Q: What does r²SCAN give for a crystalline Ta₃MoC₄ electrode on Al₂O₃ (remark: a learned potential made the glass)?
A: The work function of the parted electrode is 3.791 eV and the unrelaxed work of separation is 1.141 J/m².

Task: estimate the r²SCAN result for La₃Pd₂ZnIn₃ (P6̄2m).
Answer: width of hyperbolic range 0.00 eV and mean interband ε2 from 800 to 2500 nm 40

Q: What does r2SCAN+rVV10 give for CsVSeS₂ (P1̄)?
A: The net magnetic moment is 0.00 μB/atom.

Task: estimate the r²SCAN result for SiGeO₄ (P222₁) (4/4 superlattice).
Answer: calculated band gap 4.73 eV

Task: estimate the HSE06+SOC result for electron carriers in Cs₂HfF₆ (P3̄m1).
Answer: Seebeck coefficient at 900 K (doping 1e+18 per cm³) -586 μV/K, Seebeck coefficient at 900 K (doping 1e+19 per cm³) -389 μV/K, Seebeck coefficient at 900 K (doping 1e+20 per cm³) -206 μV/K and Seebeck coefficient at 900 K (doping 1e+21 per cm³) -91 μV/K

Q: What does GGA-PBEsol give for PuNi₅ (P6/mmm) (biaxially strained by +0.5% in the (0001) plane)?
A: The strain normal to the (0001) plane is -0.330 %.

Q: What does PET-MAD-S 1.6+D3(BJ) (machine-learned potential) give for AuPS₂ (Cm)?
A: The lowest optical phonon at the zone centre (negative if imaginary) is 100.5 cm⁻¹.

Task: estimate the r2SCAN with HSE06 band edges result for a Sn_Bi center in Bi₂CuSbO₆ (P2₁/c).
Answer: transition level above valence band (+1/-1) 1.47 eV and transition level below conduction band (+1/-1) 1.41 eV

Task: estimate the r2SCAN+rVV10 result for C₁₅H₁₂F₂N₄O (P1̄).
Answer: nearest neighbours (H–N) 1.02 Å, nearest neighbours (C–H) 1.08 Å, nearest neighbours (C–O) 1.24 Å, nearest neighbours (C–N) 1.28 Å, nearest neighbours (C–F) 1.35 Å and nearest neighbours (C–C) 1.38 Å

Q: What does r2SCAN+SOC give for electrons in BaCuBi (P63/mmc) (remark: The undoped crystal's own electrons and holes change the coefficient by 10 μV/K or more up to 10²⁰ per cm³ at 300 K, up to 10²¹ at 600 K and up to 10²¹ at 900 K, and the second set's often at heavier doping and lower temperature too. Those values hang on the overlap, and on giving electrons and holes the same relaxation time. r2SCAN can close a real gap)?
A: The highest power factor over relaxation time (300 K) is 11 ×10¹⁰ W/(m K² s), the highest power factor over relaxation time (600 K) is 32 ×10¹⁰ W/(m K² s) and the highest power factor over relaxation time (900 K) is 49 ×10¹⁰ W/(m K² s).

Task: estimate the r²SCAN result for PtGeSi (P2₁/c).
Answer: permittivity at 633 nm (ε1) -1.2 and permittivity at 633 nm (ε2) 12

Task: estimate the r²SCAN result for Zn₂PtO₄ (Imma) (for T = 300 K).
Answer: frequency below which heat is carried in 100 nm grains (50%) 80 cm-1 and frequency below which heat is carried in 100 nm grains (90%) 230 cm-1

Task: estimate the r²SCAN result for Ta₃NbRu₂ (Cmmm).
Answer: reflectance (450 nm) 61 %, reflectance (550 nm) 63 %, reflectance (633 nm) 61 % and reflectance (650 nm) 60 %

Q: What does r²SCAN give for Hf2Ta2AlC3 (P63/mmc)?
A: The volume is 13.4 Å³/atom.

Q: What does r²SCAN give for Pa₂N₂S (P3̄m1)?
A: The volume is 17.2 Å³/atom.

Q: What does r2SCAN+U give for Ca2MnInO5 (P21) (at 300 K)?
A: The lattice thermal conductivity (a) is 3.9 W/(m K), the lattice thermal conductivity (b) is 1.6 W/(m K) and the lattice thermal conductivity (c) is 2.3 W/(m K).

Q: What does r²SCAN give for BaBiF₅ (Pbcm)?
A: The calculated least direct gap with spin-orbit coupling is 5.43 eV.

Q: What does r2SCAN+rVV10 shifted to the HSE06 gap give for Tl2PbHgCl6 (R3)?
A: The onset of direct absorption at 1 per μm is 3.39 eV, the calculated onset above band gap is 0.63 eV, the onset of direct absorption at 10 per μm is 3.39 eV, the direct absorption at 589 nm is 0.00 per μm and the efficiency of an ideal solar cell 0.5 μm thick by direct absorption is 1.4 %.

Task: estimate the r2SCAN+U result for double perovskite NiMnSc₂O₆ (for T = 300 K).
Answer: median free path (heat carriers) 20 nm, median speed (heat carriers) 3.9 km/s and median lifetime (heat carriers) 5.0 ps

Q: What does r2SCAN+rVV10 give for Ba₇AsS₅ (Cmcm)?
A: The electrons per atom (filled shells, S 3p) is 5.5 and the band centre from the Fermi level (filled shells, S 3p) is -3.50 eV.

Q: What does HSE give for Ce₂TaMoN₆ (P2₁/c)?
A: The calculated band gap is 0.00 eV.

Task: estimate the r2SCAN+rVV10 result for Ba3PtAs4 (Immm).
Answer: permittivity at 633 nm (ε1) 9.8 and permittivity at 633 nm (ε2) 8.1

Q: What does r2SCAN+SOC give for SrYCuTeS₂ (Cmcm) (remark: The undoped crystal's own electrons and holes change the coefficient by 10 μV/K or more up to 10¹⁸ per cm³ at 900 K, and the second set's often at heavier doping and lower temperature too. Those values hang on the gap, and on giving electrons and holes the same relaxation time. r2SCAN usually makes a gap too narrow. HSE06 gives these bands a gap of 1.42 eV)?
A: The undoped Seebeck coefficient (a, 600 K) is 206 μV/K, the undoped Seebeck coefficient (a, 900 K) is 119 μV/K, the undoped Seebeck coefficient (b, 600 K) is -972 μV/K, the undoped Seebeck coefficient (b, 900 K) is -690 μV/K and the undoped Seebeck coefficient (c, 600 K) is 60 μV/K.

Q: What does r2SCAN with the gap of HSE06, with independent particles give for ZnO (P6₃mc)?
A: The film's extinction coefficient k at 633 nm is 0.00 and the film's refractive index n at 633 nm is 2.06.